DFT results

compound; symmetry; theory; result
Ni3CaSe4; No. 12; DFT (r2SCAN); "conventional cell volume 623.4 Å³; number of atoms in the cell 32"
LiSbSe2; No. 156; DFT-PBEsol; "conventional cell volume 112.3 Å³; number of atoms in the cell 4"
TaPt2Ni; I-4m2; PET-OMat-S (machine-learned potential); "conventional cell volume 118.6 Å³; number of atoms in the cell 8; volume per atom 14.83 Å³"
TiP2; No. 62; DFT (r2SCAN); "conventional cell volume 170.5 Å³; number of atoms in the cell 12"
RbK5S6; No. 38; r2SCAN+D4; "conventional cell volume (Z = 2) 739.0 Å³; volume per atom 30.79 Å³"
PbSbAsO6; P312; DFT-PBEsol; "conventional cell volume 123.7 Å³; number of formula units Z 1"
RuCo2Si6; No. 71; DFT-PBE; conventional cell volume (18 atoms) 244.5 Å³
Ru2TaTi; No. 123; AM05; conventional cell volume (Z = 1) 58.85 Å³